Calculated properties

When a two-dimensional (2D) nanosheet of NbHf₂Te₆ (C2/m, no. 12) (thickness of 2 layers) is calculated with r2SCAN+D3(BJ), the cleavage energy Ecl is 0.4 J m⁻².
We ran r2SCAN+D3(BJ) on a two-dimensional (2D) nanosheet of GaIn₃Se₃S (Pmc2₁, no. 26) (number of layers: 1) and found that its cleavage energy Ecl is 0.3 J m⁻².
We ran rVV10 on a two-dimensional (2D) nanosheet of Mo₂S₃Te (C2/m, no. 12) (thickness of 3 layers) and found that its cleavage energy Ecl is 0.5 J m⁻².
When a sheet of In3Ga3S2Te4 (Cm) (3 layers) is calculated with rVV10, the cleavage energy Ecl is 0.3 J m⁻².